Calculations on Ba4Cd3Sn4Zn in Imm2 with MACE-MPA-0 (machine-learned potential) yield a volume of the conventional unit cell of 823.6 Å³, a number of atoms in the cell of 24 and a volume per atom of 34.32 Å³.

Calculations on C14H18Cl2N2 in C2 with r2SCAN+rVV10 yield a volume of the conventional unit cell (Z = 2) of 676.1 Å³.

Calculations on NbS8TaW2 in P1 with PBE+D3(BJ) yield a volume of the conventional unit cell of 213.7 Å³ and a number of formula units Z of 1.

With GGA-PBEsol, we obtain for C4CaN4PbS4 in C2 a volume of the conventional unit cell of 490.7 Å³ and a number of atoms in the cell of 28.

Calculations on Rb3TeF7 in P4/mbm with r²SCAN yield a volume of the conventional unit cell of 426.4 Å³ and a number of atoms in the cell of 22.

Calculations on BiGaO3 in R-3c with r²SCAN yield a volume of the conventional unit cell (hexagonal axes, 30 atoms) of 347.7 Å³.

Calculations on CaCu5-type Pt5Sr with r²SCAN yield a volume of the conventional unit cell (Z = 1) of 112.1 Å³.

With PET-OMAD-S+D3(BJ) (machine-learned potential), we obtain for PSbSiZn in I212121 a volume of the conventional unit cell of 349.2 Å³ and a number of atoms in the cell of 16.

Calculations on MgZnSn in F-43m with r²SCAN yield a volume of the conventional unit cell of 259.0 Å³ and a number of formula units Z of 4.

With SG4, we obtain for InPd3 in Pm-3m a volume of the conventional unit cell (4 atoms) of 62.57 Å³.

Calculations on C2MoSi in Ima2 with GGA-PBE yield a volume of the conventional unit cell (32 atoms) of 376.7 Å³.

With r²SCAN, we obtain for BaSiO3 (barium metasilicate) in C2/c a volume of the conventional unit cell (Z = 24) of 2054 Å³.

With GGA-PBE, we obtain for C2N2O2Sr in Fdd2 a volume of the conventional unit cell of 857.9 Å³ and a number of atoms in the cell of 56.

Calculations on BiTaO4 in Pnna with revPBE yield a volume of the conventional unit cell of 353.3 Å³, a number of atoms in the cell of 24 and a volume per atom of 14.72 Å³.

Calculations on LuAl in Pm-3m with GGA-PBEsol yield a volume of the conventional unit cell of 41.79 Å³, a number of formula units Z of 1 and a volume per atom of 20.90 Å³.

Calculations on BaInPd2 in Pmmn with r²SCAN yield a volume of the conventional unit cell (Z = 2) of 207.2 Å³ and a volume per atom of 25.90 Å³.

Calculations on GaPO4 (gallium phosphate) in C2 with r²SCAN yield a volume of the conventional unit cell (36 atoms) of 614.2 Å³.

With r²SCAN, we obtain for Au6Ba2La in P6/mmm a volume of the conventional unit cell of 240.2 Å³ and a number of atoms in the cell of 9.

Calculations on GaInPSb in Pm with GGA-PBEsol yield a volume of the conventional unit cell of 214.4 Å³ and a number of formula units Z of 2.

Calculations on Ag4BrClI2 in I-42m with r2SCAN+rVV10 yield a volume of the conventional unit cell (16 atoms) of 449.1 Å³ and a volume per atom of 28.07 Å³.

With DFT-LDA, we obtain for AlB3N4 in P-4m2 a volume of the conventional unit cell of 54.23 Å³ and a number of atoms in the cell of 8.

With MACE-MPA-0+D3(BJ) (machine-learned potential), we obtain for Sb4Se3 in R-3m a volume of the conventional unit cell (hexagonal axes, 21 atoms) of 570.2 Å³.

With GGA-PBE, we obtain for FeMnPt2 in Pmmm a volume of the conventional unit cell of 56.94 Å³ and a number of formula units Z of 1.

With EAM (force field), we obtain for Ag5Au3 in Amm2 a volume of the conventional unit cell of 270.7 Å³ and a number of formula units Z of 2.